Crystal; Space group; Theory; Unit-cell volume (hexagonal axes, 63 atoms) [Å³]; Volume per atom [Å³]
Pu8P4HCl8; #160; r²SCAN+rVV10; 1581; 25.09